DFT results

NaAg2TcF8 in P2/m, no. 10
functional: r2SCAN+rVV10
total magnetic moment per formula unit: 0.00 μB

Ti2FeIr2PdAl2 in P-4m2, no. 115
functional: HSEsol
remark: another spin order may be lower
total magnetic moment: 0.89 μB/formula unit

Tl4PbPu3O12 in Im-3m, no. 229
functional: r2SCAN
total spin moment per formula unit: 6.0 μB

YbReMnSb2 in P3m1
functional: PBE
remark: 4f moments left out; another spin order may be lower
magnetic moment per formula unit: 2.35 μB

MnAu4Mg3 in I4/mmm, no. 139
functional: PBEsol
remark: another spin order may be lower
total magnetic moment: 3.97 μB/formula unit

NaVF3 in Imma, no. 74
functional: PBEsol
remark: other calculations of this phase find no net moment
magnetic moment: 3.0 μB/formula unit

NaYCl4 in P3, no. 143
functional: r2SCAN+rVV10
net magnetic moment: 0.00 μB per formula unit

DyCuSi in P63/mmc
functional: SCAN+rVV10
remark: other calculations of this phase find no net moment
magnetic moment: 4.97 μB per formula unit

Ba2Ga6O11 in Pnnm, no. 58
functional: HSE06
net magnetic moment: 0.00 μB/formula unit

ScRe2CoB3 in Cmcm, no. 63
functional: r2SCAN
magnetic moment per formula unit: 1.10 μB

NaMgAs in P4/nmm, no. 129
functional: r2SCAN+rVV10
total spin moment: 0.00 μB/formula unit

C18H8Cl2CuI2N2O2 in P21/c, no. 14
functional: r2SCAN+rVV10
magnetic moment: 1.00 μB/formula unit

K2CoH5 in P4/mmm, no. 123
functional: PBE
M_tot per f.u.: 0.00 Bohr magnetons

ZrVW8 in R-3m, no. 166
functional: PBE
magnetic moment: 0.00 μB per formula unit

RuInF6 in R-3m
functional: LDA
remark: not the ground state
magnetic moment: 1.52 μB per formula unit

FePd2Cu in I4/mmm
functional: LDA
M_tot per f.u.: 3.68 Bohr magnetons